First-principles data

* Mn2CoSn3 (No. 65), (110) facet, top layer Sn, then MnCo: r2SCAN work function 4.33 eV
* Au3Ca on amorphous SiO2: r2SCAN with HSE06 band edges (remark: a learned potential made the glass; doubtful) E_F − E_v at the interface 5.81 eV
* LuScO3 (No. 185): r2SCAN hole–LO-phonon Fröhlich coupling α_h 5.09, hole polaron binding energy 399 meV, average energy of the polar longitudinal-optic modes 73 meV
* bixbyite In2O3, pair made of the hydrogen interstitial and carbon replacing oxygen (H_{i}–C_{O}): PBE0 (remark: the host may rearrange around C_O–H_i(+5); C_O–H_i(+5) may not be converged; the host may rearrange around C_O(+4)) association energy for C_{O}^+4 + H_{i}^+1 -> (C_{O}–H_{i})^+5 (isolated defects minus complex) -1.10 eV
* Ca0.5Ba0.5SnO3/Ba0.5Ca0.5Zr0.25Hf0.75O3 heterojunction on a (001) Ca0.5Ba0.5SnO3 substrate: a dielectric-dependent hybrid + SOC VBM of Ca0.5Ba0.5SnO3 relative to Ba0.5Ca0.5Zr0.25Hf0.75O3 -0.190 eV, calculated band gap of Ca0.5Ba0.5SnO3 4.005 eV, calculated band gap of Ba0.5Ca0.5Zr0.25Hf0.75O3 5.861 eV
* Sr2YGeSe5 (Cmc21): r2SCAN+rVV10 number of electrons in occupied 4d states per Y atom 1.8, number of electrons in occupied 4s states per Ge atom 1.5, Ge 4s-band center vs. E_F (occupied states) -9.16 eV, number of electrons in occupied 4p states per Ge atom 2.2, number of electrons in occupied 4p states per Se atom 4.9, Se 4p-band center vs. E_F (occupied states) -3.42 eV
* Zr4Ti2MoBi (No. 38): SOGGA11 calculated energy gap 0.00 eV
* Ti3V3Sb2 (No. 25): r2SCAN calculated density 6.78 g/cc
* Sr3Hf2VO9 (No. 12): r2SCAN+U incompressibility 172 GPa
* tetragonal Ba2SnO4 (001) grown on cubic CsPbF3 (100): r2SCAN+rVV10 with HSE06 band edges VBM of Ba2SnO4 relative to CsPbF3 -1.32 eV
* Ba5Bi2O2 (No. 123), conduction electrons: HSE06 + SOC absolute Seebeck coefficient S(T = 900 K) at doping level N = 1e+18 cm⁻³ -6 μV K⁻¹, absolute Seebeck coefficient S(T = 900 K) at doping level N = 1e+19 cm⁻³ -140 μV K⁻¹, absolute Seebeck coefficient S(T = 900 K) at doping level N = 1e+20 cm⁻³ -121 μV K⁻¹
* Cd2TeSe (No. 122): HSE06 + SOC undoped thermopower S at 900 K with relaxation time inversely proportional to the DOS -712 μV K⁻¹
* AlICl6 (No. 4), oxygen replacing chlorine (OCl), site 2a at 0.19 0.81 0.95: r2SCAN+rVV10 with HSE06 band edges zero-phonon energy for electron capture at a centre of charge 0 1.28 eV, lattice relaxation energy for electron capture by the 0 charge state 0.84 eV, mean energy of the phonons coupled to electron capture by a center of charge 0 47 meV, classical energy barrier to non-radiative electron capture by the defect in charge state 0 0.06 eV
* LaMoN3 (R3c), holes: HSE06 + SOC absolute Seebeck coefficient S(T = 900 K) at doping level N = 1e+18 cm⁻³ 775 μV K⁻¹, absolute Seebeck coefficient S(T = 900 K) at doping level N = 1e+19 cm⁻³ 577 μV K⁻¹, absolute Seebeck coefficient S(T = 900 K) at doping level N = 1e+20 cm⁻³ 380 μV K⁻¹, absolute Seebeck coefficient S(T = 900 K) at doping level N = 1e+21 cm⁻³ 194 μV K⁻¹
* BaPd2InSn (No. 129): r2SCAN interband imaginary permittivity ε″ at 0.5 eV 56, interband imaginary permittivity ε″ at 0.75 eV 46, interband imaginary permittivity ε″ at 1 eV 46, interband imaginary permittivity ε″ at 1.25 eV 35, interband imaginary permittivity ε″ at 1.5 eV 20, interband imaginary permittivity ε″ at 2 eV 9.3
* Al2WO6 (No. 136), at 600 K: r2SCAN median free path of the heat carriers 19 nm, median group speed of heat-conducting phonon modes 3.6 km/s, τ_median of heat-conducting phonons 5.2 ps
* tetragonal FePt (100)/rhombohedral CdCN2 (01-12) interface: r2SCAN+rVV10 d_min (film–substrate) 2.03 Å, interface dipole -0.17 eV
* Ti2NbPd8 (C2/m): r2SCAN enthalpy of formation -0.55 eV atom⁻¹
* CuZn(SO4)2 (No. 14), at 600 K: r2SCAN 3rd-order/2nd-order force ratio in percent for thermal displacements with classical statistics 18, percentage share of four-phonon interactions in the scattering of heat-conducting phonons 24, coherence contribution to lattice thermal conductivity in percent 38
* ThIr2Zn2 (P4/mmm): r2SCAN CIELAB lightness L* 82, CIELAB a* (+ red, − green) -2, b* (CIELAB color) 8, C* 9
* Pm-3m NbO(100) on I41md NbP(001): r2SCAN+rVV10 d_min (film–substrate) 2.28 Å
* Y2MgCu3Ge4 (No. 115): r2SCAN real relative permittivity (n² − k²) at 633 nm 1.3, imaginary part of the dielectric constant at a wavelength of 633 nm 22
* double perovskite He2CaZrF6: r2SCAN V/N 15.6 A^3/atom
* Pd2Au3Sn2 (No. 12): r2SCAN ρλ figure of merit along the worst transport axis 15.7 ×10⁻¹⁶ Ω m²